| formula | symmetry | theory | result |
|---|---|---|---|
| Li<sub>2</sub>MnCoP<sub>2</sub> (lithium manganese cobalt phosphide) | P-4m2, no. 115 | DFT (PBE) | conventional cell volume 80.78 Å³; number of formula units Z 1 |
| SrLiAuGeS<sub>2</sub>Se<sub>2</sub> | P1, no. 1 | SevenNet-l3i5 (machine-learned potential) | volume of the unit cell (8 atoms) 200.9 Å³ |